NiOs in P4/mmm | r²SCAN | shear modulus G: 142 GPa | Young's modulus E: 371 GPa
MnSn2I6 in P-31m | r2SCAN+U+rVV10 | shear modulus G: 7.7 GPa | Young's modulus E: 19.9 GPa | Poisson's coefficient ν: 0.29 | calculated density: 5.01 g cm⁻³ | bulk modulus of elasticity: 15.0 GPa | universal elastic anisotropy index: 1.5
Zr2NiCu3Si4 in P-4m2 | r²SCAN | shear modulus G: 86.8 GPa | Young's modulus E: 221 GPa | Poisson's coefficient ν: 0.27 | calculated density: 6.43 g cm⁻³ | bulk modulus of elasticity: 163 GPa | universal elastic anisotropy index: 0.14
LuScO3 in R-3 | r²SCAN | shear modulus G: 81 GPa | Young's modulus E: 210 GPa
ScZrNi4In2 in P-6m2 | r²SCAN | shear modulus G: 49.1 GPa | Young's modulus E: 131 GPa | Poisson's coefficient ν: 0.34 | calculated density: 7.86 g cm⁻³ | bulk modulus of elasticity: 134 GPa | universal elastic anisotropy index: 0.06
In8SbAs7 in F-43m | r2SCAN+rVV10 | shear modulus G: 27.2 GPa | Young's modulus E: 71 GPa
YCrTiO5 in Pbam | r2SCAN+U | shear modulus G: 82.4 GPa | Young's modulus E: 214 GPa | Poisson's coefficient ν: 0.30 | calculated density: 4.91 g cm⁻³ | bulk modulus of elasticity: 171 GPa | universal elastic anisotropy index: 0.41
Sr4In3Al in Pmm2 | r²SCAN | shear modulus G: 19.4 GPa | Young's modulus E: 47.6 GPa | Poisson's coefficient ν: 0.22 | calculated density: 4.30 g cm⁻³ | bulk modulus of elasticity: 27.0 GPa | universal elastic anisotropy index: 1.3
CaV4O9 in P4/n | r2SCAN+U | shear modulus G: 46.7 GPa | Young's modulus E: 113 GPa | Poisson's coefficient ν: 0.21 | calculated density: 3.73 g cm⁻³ | bulk modulus of elasticity: 50.7 GPa | universal elastic anisotropy index: 2.0
Zr2VCo2 in Immm | r²SCAN | shear modulus G: 45.2 GPa | Young's modulus E: 124 GPa | Poisson's coefficient ν: 0.37 | calculated density: 7.40 g cm⁻³ | bulk modulus of elasticity: 165 GPa | universal elastic anisotropy index: 0.61
LaPtGa5 in P4/mmm | r²SCAN | shear modulus G: 47.6 GPa | Young's modulus E: 120 GPa | Poisson's coefficient ν: 0.26 | calculated density: 8.18 g cm⁻³ | bulk modulus of elasticity: 84.8 GPa | universal elastic anisotropy index: 0.20
Th5Ni6 in Cmmm | r²SCAN | shear modulus G: 22 GPa | Young's modulus E: 61 GPa
Rb3V5O14 in P31m | r²SCAN | shear modulus G: 22.0 GPa | Young's modulus E: 56.1 GPa | Poisson's coefficient ν: 0.28 | calculated density: 3.50 g cm⁻³ | bulk modulus of elasticity: 25.8 GPa | universal elastic anisotropy index: 2.7
La4Y11S22 in C2/m | r²SCAN | shear modulus G: 35.8 GPa | Young's modulus E: 92.5 GPa | Poisson's coefficient ν: 0.29 | calculated density: 4.13 g cm⁻³ | bulk modulus of elasticity: 74.4 GPa | universal elastic anisotropy index: 0.17
rhombohedral Ca3SiO5 | r²SCAN | shear modulus G: 54.2 GPa | Young's modulus E: 139 GPa | Poisson's coefficient ν: 0.29 | calculated density: 3.09 g cm⁻³ | bulk modulus of elasticity: 108 GPa | universal elastic anisotropy index: 0.11 [experiment: density = 3.224 g/cm³ (hexagonal); Ca3SiO5 (phase not stated): Young's modulus = 135 GPa]
NdMoReO8 in P2_1/c | r²SCAN | shear modulus G: 17.6 GPa | Young's modulus E: 43.2 GPa | Poisson's coefficient ν: 0.22 | calculated density: 4.91 g cm⁻³ | bulk modulus of elasticity: 24.9 GPa | universal elastic anisotropy index: 0.81
La2MgSn9 in P4/mmm | r²SCAN | shear modulus G: 14.5 GPa | Young's modulus E: 40.2 GPa | Poisson's coefficient ν: 0.38 | calculated density: 7.04 g cm⁻³ | bulk modulus of elasticity: 56.1 GPa | universal elastic anisotropy index: 0.70
C8H8Cu2N8 in P2_1/c | r2SCAN+rVV10 | shear modulus G: 10.3 GPa | Young's modulus E: 28.0 GPa | Poisson's coefficient ν: 0.36 | calculated density: 2.04 g cm⁻³ | bulk modulus of elasticity: 28.0 GPa | universal elastic anisotropy index: 5.1
RbK2Ag3Sb2 in R-3m | r2SCAN+rVV10 | shear modulus G: 13 GPa | Young's modulus E: 33 GPa
Mg16AgAl12 in Cm | r²SCAN | shear modulus G: 27.3 GPa | Young's modulus E: 70.2 GPa | Poisson's coefficient ν: 0.29 | calculated density: 2.41 g cm⁻³ | bulk modulus of elasticity: 54.8 GPa | universal elastic anisotropy index: 0.40
Si3Te4 in R-3m | r2SCAN+rVV10 | shear modulus G: 20 GPa | Young's modulus E: 53 GPa
BaCu in R-3m | r2SCAN+rVV10 | shear modulus G: 8 GPa | Young's modulus E: 21 GPa
Sc2Au4Zn5 in Fmmm | r²SCAN | shear modulus G: 40.3 GPa | Young's modulus E: 108 GPa | Poisson's coefficient ν: 0.34 | calculated density: 10.2 g cm⁻³ | bulk modulus of elasticity: 111 GPa | universal elastic anisotropy index: 1.4
NiAl2S4 in Imma | r²SCAN | shear modulus G: 38.1 GPa | Young's modulus E: 100 GPa | Poisson's coefficient ν: 0.32 | calculated density: 3.27 g cm⁻³ | bulk modulus of elasticity: 91.2 GPa | universal elastic anisotropy index: 1.3
Ba2MnHfO6 in Fm-3m | r2SCAN+U | shear modulus G: 116 GPa | Young's modulus E: 284 GPa | Poisson's coefficient ν: 0.23 | calculated density: 7.67 g cm⁻³ | bulk modulus of elasticity: 173 GPa | universal elastic anisotropy index: 0.00
Th3Ni3Sn4 in I-43d | r²SCAN | shear modulus G: 34.7 GPa | Young's modulus E: 93.4 GPa | Poisson's coefficient ν: 0.35 | calculated density: 9.94 g cm⁻³ | bulk modulus of elasticity: 101 GPa | universal elastic anisotropy index: 0.00
Fe7Al12 in P-1 | r²SCAN | shear modulus G: 74 GPa | Young's modulus E: 186 GPa
CsGa2P5O16 in Pc | r²SCAN | shear modulus G: 39.1 GPa | Young's modulus E: 96.9 GPa | Poisson's coefficient ν: 0.24 | calculated density: 3.47 g cm⁻³ | bulk modulus of elasticity: 60.1 GPa | universal elastic anisotropy index: 0.19
La2MoO5 in P4/m | r2SCAN+U | shear modulus G: 49.8 GPa | Young's modulus E: 133 GPa | Poisson's coefficient ν: 0.33 | calculated density: 6.14 g cm⁻³ | bulk modulus of elasticity: 130 GPa | universal elastic anisotropy index: 0.17
Mn3Te in Pmmn | r²SCAN | shear modulus G: 19 GPa | Young's modulus E: 46 GPa
Ti4CoRh in P4/mmm | r²SCAN | shear modulus G: 83.4 GPa | Young's modulus E: 212 GPa | Poisson's coefficient ν: 0.27 | calculated density: 6.60 g cm⁻³ | bulk modulus of elasticity: 155 GPa | universal elastic anisotropy index: 0.10
La6P3SeS2 in C2/m | r2SCAN+rVV10 | shear modulus G: 45.9 GPa | Young's modulus E: 116 GPa | Poisson's coefficient ν: 0.26 | calculated density: 5.49 g cm⁻³ | bulk modulus of elasticity: 80.2 GPa | universal elastic anisotropy index: 1.3